crystal	symmetry	system	theory	remark	result
tetragonal Nb$_{5}$Ge$_{3}$	-	Sn at infinite dilution	DFT (r2SCAN)	it replaces Ge	enthalpy of dissolution per solute atom at saturation 0.28 eV; solute relaxation volume 6.9 Å³ per solute atom
ZrP2O6F2	P-3m1	electrons	r²SCAN + SOC	-	Seebeck coefficient at 300 K and a carrier concentration of 1e+18 cm⁻³ -574 uV/K; Seebeck coefficient at 300 K and a carrier concentration of 1e+19 cm⁻³ -377 uV/K; Seebeck coefficient at 300 K and a carrier concentration of 1e+20 cm⁻³ -190 uV/K; Seebeck coefficient at 300 K and a carrier concentration of 1e+21 cm⁻³ -42 uV/K